First-principles data

| crystal | space group | system | theory | result | experiment |
|---|---|---|---|---|---|
| Pt (platinum) | - | [110]–[001] shear strain: +3.6% | PBEsol | mean density of states in a window of roughly ±0.2 eV centred on EF 1.735 states/eV per atom; mean carrier speed at the Fermi energy 4.344 10⁵ m/s; isotropically averaged Drude plasma energy 8.891 eV; (ρλ)_avg over directions 3.564 10⁻¹⁶ Ω m²; energy relative to the unstrained structure 4.574 meV atom⁻¹; shear stress 2.935 GPa | unstrained Pt (Fm-3m): plasma energy = 6.6 eV (300 K, infrared Drude fit) |
| BAsO3 | Fdd2, No. 43 | - | r²SCAN | ρ 2.53 g/cm³; energy relative to competing phases 66 meV atom⁻¹; cohesive energy Ec 5.36 eV per atom | - |
| AgPI2F6 | P2/m, No. 10 | - | r²SCAN | formation energy -1.96 eV per atom | - |
| CaIn6Sn | Immm, No. 71 | - | r²SCAN | ρ 6.66 g/cm³; cohesive energy Ec 2.64 eV per atom; Fermi-level density of states 0.448 per eV per atom | - |
| CsCl-type cesium fluoride | - | - | HSE06 | theoretical direct band gap 7.99 eV | - |
| Na3FeN2 | P42/mnm, No. 136 | - | r²SCAN | formation energy 0.04 eV per atom | - |
| Y3SbSe6 | Pm | - | r2SCAN+rVV10 | ρ 5.00 g/cm³; energy relative to competing phases 56 meV atom⁻¹; cohesive energy Ec 4.86 eV per atom | - |
| Co8H | P-3m1, No. 164 | - | r²SCAN | magnetic moment per atom 1.59 μB per atom | - |